## In4NAs3 in P3m1
AM05 results
cell volume V (8 atoms): 199.6 Å³

## monoclinic Cu2GeS3 in Cc
DFT (r2SCAN) results
cell volume (24 atoms): 438.3 Å³